ZrNiCd (Cmcm) was studied in DFT (r2SCAN), where its imaginary part of the dielectric constant due to interband transitions at 3 eV equals 15 and its imaginary part of the dielectric constant due to interband transitions at 5 eV equals 6.2.
Within DFT (r2SCAN), Sr2Mg2GeSi (P-6m2) is found to have an abs(C_Q) for Ge of 11.6 MHz, a frequency of the uppermost Ge NQR line of 1.94 MHz, an electric field gradient (EFG) V_zz at silicon nuclei of 0.83 ×10²¹ V/m² and an asymmetry parameter η of the Si EFG tensor of 0.00.
Within hybrid DFT (HSE06), Ba₂Ca₂OP₂ (#139) is found to have a calculated minimum vertical gap between the valence and conduction bands of 1.14 eV.
Within hybrid DFT (HSE06), CsW3Br3Cl4 (P-31c) is found to have an optical dielectric constant of 3.65, an optical refractive index of 1.91, a birefringence of 0.005, a reflectivity below the band gap of 0.098 and an optical polarizability of 35.9 Å³ per formula unit.
Within DFT (r2SCAN), MgRh₃Sc₂ (#123) is found to have an unscreened plasma frequency of 4.9 eV, a r.m.s. band velocity at the Fermi level of 0.69 ×10⁶ m/s, a N_↑(E_F) + N_↓(E_F) of 0.31 per eV per atom, a dimensionless electron–phonon coupling (EPC) strength λ of 0.11, a transport electron-phonon coupling constant of 0.11 and a phonon energy ħω where cumulative λ_tr(ω) reaches λ_tr/2 of 17 meV.
Within DFT (r2SCAN), Br₆GdK₃ (#14) is found to have a density of 3.44 g/cc, a formation energy ΔE_cp relative to the most competing phases of 6 meV/atom and a cohesion energy of 3.53 eV/atom.
Within DFT (PBEsol), Al₃Ge₃Ni₄W₂ (#139) is found to have a density of states within about 0.4 eV of the Fermi energy of 0.530 states/eV per atom.
The (20-1) surface plane of niobium diarsenide (NbAs₂) (#12) (As termination above As and Nb) was studied in DFT (r2SCAN), where its WF equals 4.99 eV.